crystal & space group & functional & remark & result \\
\hline
LaNiO$_{2}$ & #123 & r2SCAN0 & - & volume of the unit cell (4 atoms) 52.44 Å³; volume per atom 13.11 Å³ \\
Cl$_{6}$Li$_{2}$Ti & #162 & r2SCAN & - & unit cell volume (Z = 1) 183.5 Å³ \\
Co$_{7}$Ti & #187 & PBEsol & doubtful & unit cell volume 86.13 Å³; number of formula units Z 1 \\
w-BN & - & LDA & - & conventional cell volume (Z = 2) 23.10 Å³ \\
NaCl-type SSn & - & PW91 & - & volume of the unit cell (8 atoms) 198.7 Å³; volume per atom 24.84 Å³ \\
CaB3O3(OH)5·4H2O & P21/c & rev-vdW-DF2 & it relaxed far from the starting structure & unit cell volume (116 atoms) 953.5 Å³ \\
wurtzite BP & #186 & PBE+D3(BJ) & - & cell volume V (Z = 2) 45.72 Å³ \\
Cl$_{4}$S$_{2}$ScY$_{3}$ & #156 & r2SCAN+rVV10 & - & unit cell volume (Z = 1) 230.6 Å³; volume per atom 23.06 Å³ \\
BaCuLuS$_{3}$ & #63 & r2SCAN+rVV10 & - & conventional cell volume 528.7 Å³; number of atoms in the cell 24 \\
PSrZn & #12 & LDA & - & unit cell volume 264.8 Å³; number of atoms in the cell 12 \\
Ir$_{2}$Ni$_{3}$Si$_{5}$ & #12 & PBEsol & - & unit cell volume 244.8 Å³; number of atoms in the cell 20; volume per atom 12.24 Å³ \\
CrB-type NiZr & - & BLYP & - & unit cell volume (8 atoms) 139.5 Å³; volume per atom 17.44 Å³ \\